DFT results

| crystal | symmetry | theory | result |
|---|---|---|---|
| orthorhombic Rh8ZrSb2 | Immm | r2SCAN | unit-cell volume 353.0 Å³; number of formula units Z 2; volume per atom 16.05 Å³ |
| tetragonal La2BaO2 | I4/mmm | PBEsol | unit-cell volume (10 atoms) 329.1 Å³ |
| trigonal ordered Mg0.5Zn0.5S | P3m1 | PET-MAD-S 1.6 (machine-learned potential) | unit cell volume (4 atoms) 84.62 Å³ |
| AlGeSe | R-3m | r2SCAN | cell volume (hexagonal axes, 18 atoms) 449.6 Å³ |
| SrGaNbO5 | C2/c | HSE06 | volume of the conventional unit cell 437.4 Å³; number of atoms in the cell 32 |
| SnSO4 | Pnma | r2SCAN+rVV10 | unit cell volume (24 atoms) 331.4 Å³ |
| 1T-ZrS2 | - | r2SCAN | unit-cell volume 71.94 Å³; number of formula units Z 1 |
| AgAlS2 | R-3m | HSE06 | unit cell volume (hexagonal axes, Z = 3) 237.2 Å³; volume per atom 19.76 Å³ |
| orthorhombic AuKTe | Cmcm | PBE | unit cell volume 456.0 Å³; number of atoms in the cell 12; volume per atom 38.00 Å³ |
| zinc-blende GeC | - | PET-OMAD-S (machine-learned potential) | conventional cell volume 95.09 Å³; number of formula units Z 4; volume per atom 11.89 Å³ |
| trigonal WAlInO6 | P-31c | PET-MAD-S 1.6 (machine-learned potential) | volume of the unit cell (18 atoms) 197.6 Å³ |
| hexagonal GaLiO2 | P63/mmc | PBE | unit-cell volume 89.14 Å³; number of atoms in the cell 8 |
| orthorhombic Ni5B3 | Cmcm | r2SCAN | unit cell volume 278.4 Å³; number of atoms in the cell 32 |
| rhombohedral Sn2K2O3 | R-3m | LDA | unit cell volume (hexagonal axes, 21 atoms) 419.3 Å³ |
| trigonal Ta3HfSi2C6 | P3m1 | PET-OMAD-S (machine-learned potential) | volume of the conventional unit cell (12 atoms) 156.7 Å³ |
| cubic Ir4YCa | F-43m | TM | unit-cell volume 422.9 Å³; number of atoms in the cell 24; volume per atom 17.62 Å³ |
| hexagonal HgAuCs | P-6m2 | optB86b-vdW | unit cell volume (3 atoms) 104.1 Å³ |
| orthorhombic CdAuSi8 | Cmmm | PBE | unit cell volume (20 atoms) 369.5 Å³ |
| vacancy-ordered double perovskite TiRb2Cl6 | - | PBE | cell volume 1077 Å³; number of atoms in the cell 36; volume per atom 29.92 Å³ |
| rhombohedral GaBa | R-3m | HSE06 | conventional cell volume (hexagonal axes, Z = 6) 478.1 Å³ |
| cubic ordered Hf0.5Zr0.5Co2 | F-43m | r2SCAN | cell volume V (24 atoms) 331.2 Å³ |
| NaCuZnSnSe4 | I-4 | vdW-DF-C09 | unit cell volume (16 atoms) 417.8 Å³ |
| La2B3C | Imm2 | r2SCAN | unit-cell volume 154.7 Å³; number of formula units Z 2 |
| Na2W2O7 | Cmce | RPBE | unit-cell volume (Z = 8) 1404 Å³ |
| UCo2Ge2 | I4/mmm | PBEsol | volume of the unit cell (10 atoms) 151.2 Å³ |
| monoclinic AlPtW4Nb2 | Pm | BEEF-vdW | cell volume 130.9 Å³; number of atoms in the cell 8 |
| monoclinic SnTl2F2Cl4 | C2/m | r2SCAN+rVV10 | unit cell volume 434.8 Å³; number of formula units Z 2; volume per atom 24.15 Å³ |
| hexagonal SnZn4Sc3Si | P-6 | rMS-RPBEl | conventional cell volume (9 atoms) 161.4 Å³; volume per atom 17.94 Å³ |
| Ba4Zr3Te10 | I4/mmm | MACE-MPA-0 (machine-learned potential) | unit cell volume (34 atoms) 1257 Å³ |
| Hf3ZrMo4Si4 | Pm | PBEsol | cell volume V (12 atoms) 195.0 Å³ |
| cubic InSr3O | Pm-3m | r2SCAN+rVV10 | cell volume V 138.8 Å³; number of formula units Z 1 |
| orthorhombic VAg3Se4 | Pmn21 | r2SCAN+rVV10 | unit-cell volume (Z = 2) 395.7 Å³; volume per atom 24.73 Å³ |